Y3AgPd2Si2Ge (space group Amm2), +1% uniaxial strain along [100] | PBEsol+DMFT | electronic specific heat coefficient Cel/T 13.176 mJ/(mol K²)
Y3SeS2 (space group Immm) | DFT-r2SCAN | E_hull 19 meV atom⁻¹ | cohesive energy per atom 5.64 eV/atom | electronic DOS g(EF) 0.46 per eV per atom | bare Sommerfeld coefficient 6.42 mJ/(mol K²) | density ρ 5.15 g cm⁻³
ordered TiW0.5Mo0.5C2 (space group P2/m) | PBEsol+DMFT | electronic specific heat coefficient Cel/T 3.020 mJ/(mol K²)
HfZrBi (space group I4mm) | DFT-r2SCAN | E_hull 61 meV atom⁻¹ | cohesive energy per atom 5.05 eV/atom | electronic DOS g(EF) 0.59 per eV per atom | bare Sommerfeld coefficient 4.20 mJ/(mol K²) | density ρ 11.42 g cm⁻³ | formation energy with SOC -0.238 eV/atom
Ta5Sn (space group Cmmm) | DFT-r2SCAN | E_hull 40 meV atom⁻¹ | cohesive energy per atom 7.22 eV/atom | electronic DOS g(EF) 0.56 per eV per atom | bare Sommerfeld coefficient 7.92 mJ/(mol K²) | density ρ 15.36 g cm⁻³ | formation energy with SOC -0.054 eV/atom
TiPd6Cu (space group P4/mmm) | DFT-r2SCAN | E_hull 19 meV atom⁻¹ | cohesive energy per atom 4.53 eV/atom | electronic DOS g(EF) 0.77 per eV per atom | bare Sommerfeld coefficient 14.48 mJ/(mol K²) | density ρ 10.75 g cm⁻³
alpha-Li5GaO4 | DFT-r2SCAN | isochoric molar heat capacity at 50 K 10 J/(mol K) | isochoric molar heat capacity at 100 K 47 J/(mol K) | isochoric molar heat capacity at 200 K 129 J/(mol K) | isochoric molar heat capacity at 298 K 178 J/(mol K) | isochoric molar heat capacity at 600 K 228 J/(mol K) | isochoric molar heat capacity at 1000 K 241 J/(mol K)
V3MnRu2 (space group P4/mmm) | DFT-r2SCAN | E_hull 48 meV atom⁻¹ | cohesive energy per atom 5.25 eV/atom | electronic DOS g(EF) 0.85 per eV per atom | bare Sommerfeld coefficient 12.06 mJ/(mol K²) | density ρ 8.54 g cm⁻³